First-principles data

r2SCAN+rVV10 predicts that tetragonal AgIn₅Te₈ [P4̄2m, tetragonal] (T = 600 K) has a frequency ω at which the normalized cumulative κ_L of 100 nm grains reaches 50% of 28 1/cm and a frequency ω at which the normalized cumulative κ_L of 100 nm grains reaches 90% of 53 1/cm. DFT (r2SCAN) predicts that tetragonal IrCuSn₄ [I4₁/amd, tetragonal] has an ε_1 at 633 nm of -6.8 and an imaginary part of the relative permittivity at 633 nm of 33. r2SCAN with HSE06 band edges gives In on Ge's site in In2GeS4 [Pnma] an emission FWHM at 300 K for hole capture in charge state -1 of 0.33 eV. DFT (r2SCAN) gives hexagonal Zr₅Sb₄ [P6₃/mcm, hexagonal] an a-axis lattice constant of 8.820 Å and a c lattice constant of 5.951 Å. DFT (r2SCAN) gives tetragonal BaPt₃P [P4/nmm, tetragonal] a barium 5p occupation number per atom of 6.0, a centre of gravity of the occupied Ba 5p states with respect to the Fermi energy of -12.76 eV, a platinum 5d occupation number per atom of 9.1, a centre of gravity of the occupied Pt 5d states with respect to the Fermi energy of -3.13 eV, a phosphorus 3p occupation number per atom of 3.7 and a centre of gravity of the occupied P 3p states with respect to the Fermi energy of -5.01 eV. DFT (PBEsol) predicts that trigonal ZnMnF₆ [P312, trigonal] (remark: doubtful) has an orientationally averaged effective hole mass (harmonic average) of 5.714 m_0. DFT (r2SCAN) predicts that La2Rh3Si5 [Ibam] has a root mean square displacement (RMSD) of La along the crystallographic a axis at 298 K of 0.069 Å, a b-axis RMS displacement of La at 298 K of 0.068 Å, a u_rms,∥c(La, 298 K) of 0.072 Å, a root mean square displacement (RMSD) of Rh along the crystallographic a axis at 298 K of 0.071 Å, a b-axis RMS displacement of Rh at 298 K of 0.069 Å and a u_rms,∥c(Rh, 298 K) of 0.079 Å. DFT (r2SCAN) predicts that cubic Cu₁₂As₄S₁₃ [I4̄3m, cubic] has a centre of gravity of the occupied S 3p states with respect to the Fermi energy of -4.04 eV. r2SCAN+SOC gives orthorhombic CaSn₂Te₃(010) [Immm, orthorhombic] (9.4-Å-thick slab) a calculated E_g (direct) of 0.821 eV. r2SCAN+rVV10 shifted to the HSE06 gap gives orthorhombic RbNd₂CuSeS₃ [Cmcm, orthorhombic] (remark: 4f levels left out) a calculated excess of the optical onset over the energy gap of 0.39 eV, a photon energy hν at the 10 per micron onset of direct absorption of 3.33 eV, a direct contribution to the absorption coefficient at 589 nm of 1.1 per μm and an ideal PCE at 0.5 μm absorber thickness (direct transitions only) of 13.5 %. vdW-DF3-opt2 predicts that monoclinic Y₂BC [C2/m, monoclinic] has an atomic volume of 18 Å³ per atom. r2SCAN+rVV10 predicts that CaAl2Si2-type BaCd₂As₂ has a crystallographic density D_x of 6.25 g/cc, an energy above the convex hull of competing phases of -87 meV per atom and an atomisation energy per atom of 3.00 eV per atom. DFT (r2SCAN) predicts that tetragonal LaAg₂GaSn [P4/nmm, tetragonal] has an unscreened Drude ħω_p of 4.68 eV, a lowest unscreened intraband plasma energy over electric-field directions of 4.03 eV, a lowest volume plasmon energy E_p of 11.46 eV, a Q_LSP (−ε′/ε″) at 633 nm of 0.10, an opaque-surface solar absorptance α_sol of 41 % and a daylight transmission at 10 nm thickness of 31 %. r2SCAN+rVV10 gives rhombohedral Ga₂As₂HBr [R3m, rhombohedral] a crystallographic density D_x of 4.60 g/cc, an energy above the convex hull of competing phases of 22 meV per atom and an atomisation energy per atom of 3.09 eV per atom. N12-SX gives trigonal Al₃B₅Sb₅As₃ [P3m1, trigonal] a calculated bandgap energy of 0.0 eV. DFT (r2SCAN) gives trigonal YMgCu₂Ge₂ [P3̄m1, trigonal] an atomic volume of 17 Å³ per atom.